DFT results

strontium aluminum oxide (SrAl<sub>4</sub>O<sub>7</sub>) (C2/c, #15), point defect C<sub>O</sub>, 8f site at (0.19, 0.45, 0.1), most favorable growth conditions for the defect; r²SCAN with HSE06 band edges; formation energy with Fermi level at valence band top (charge +4) -2.76 eV; formation energy with Fermi level at valence band top (charge +3) -1.60 eV; formation energy with Fermi level at valence band top (charge +2) -0.36 eV; formation energy with Fermi level at valence band top (charge +1) 1.97 eV; formation energy with Fermi level at valence band top (charge -1) 6.78 eV; formation energy with Fermi level at valence band top (charge -2) 11.22 eV